DFT results

[TPSS] Cs3KAg2Sb2 (space group Pm): unit cell volume (8 atoms) = 330.2 Å³, volume per atom = 41.28 Å³
[HSE06] MnGeO3 (space group I41/a, #88): unit cell volume (Z = 32) = 1781 Å³
[r²SCAN] SrTi2Al20 (space group Fd-3m, #227): unit cell volume (Z = 8) = 3157 Å³
[rVV10] Cu3Ga3Se4Te2 (space group Cm, #8): unit cell volume (Z = 2) = 619.7 Å³
[PBEsol] cubic BP: unit cell volume (Z = 4) = 92.80 Å³
[PBE] ordered Ga0.6Al0.4P (space group R3m, #160): unit cell volume (hexagonal axes, 30 atoms) = 626.5 Å³, volume per atom = 20.88 Å³
[r²SCAN] Ga5AsSb4 (space group P4/mmm): unit cell volume = 222.7 Å³, number of atoms in the cell = 10
[HSE06] Hf2TaO5N (space group P21/c, #14): unit cell volume (Z = 4) = 405.7 Å³
[r2SCAN+rVV10] CsMnO2 (space group Fd-3m): unit cell volume (Z = 8) = 621.4 Å³, volume per atom = 19.42 Å³
[vdW-DF3-opt2] Sr2CaWO6 (space group P21/c): unit cell volume (20 atoms) = 276.2 Å³
[EAM (force field)] TaW3 (space group P2/m, #10): unit cell volume = 65.17 Å³, number of atoms in the cell = 4, volume per atom = 16.29 Å³
[optB86b-vdW] Rh2AgZn3 (space group Cmmm, #65): unit cell volume = 168.3 Å³, number of formula units Z = 2, volume per atom = 14.02 Å³
[PBE] ZrTiO4 (space group P6422): unit cell volume (18 atoms) = 409.0 Å³
[SevenNet-l3i5 (machine-learned potential)] SrMgZnSi2 (space group I-4m2, #119): unit cell volume = 207.3 Å³, number of atoms in the cell = 10
[PET-OMat-S (machine-learned potential)] EuNiSn3 (space group I4mm, #107): unit cell volume = 244.4 Å³, number of atoms in the cell = 10, volume per atom = 24.44 Å³
[PBEsol] SrCu2Se2 (space group P-3m1, #164): unit cell volume (Z = 1) = 101.4 Å³
[PBEsol] RbCdInBr6 (space group P312, #149): unit cell volume (9 atoms) = 324.9 Å³, volume per atom = 36.10 Å³
[PET-OMat-S (machine-learned potential)] L12 AlCu3 (space group Pm-3m, #221): unit cell volume (Z = 1) = 49.66 Å³, volume per atom = 12.41 Å³
[r²SCAN] cubic NaClO3: unit cell volume (Z = 4) = 279.6 Å³
[r²SCAN] wurtz-stannite MgCu2SiSe4: unit cell volume = 351.2 Å³, number of formula units Z = 2
[r²SCAN] TiVB4 (space group Immm): unit cell volume (Z = 2) = 97.42 Å³
[MEAM (force field)] Pb (space group Fm-3m, #225): unit cell volume (4 atoms) = 121.3 Å³
[r²SCAN] Pd5CuAg4 (space group P4/mmm, #123): unit cell volume = 155.1 Å³, number of atoms in the cell = 10
[r²SCAN] ordered Sc0.75In0.25N (space group Pm-3m, #221): unit cell volume = 93.76 Å³, number of atoms in the cell = 8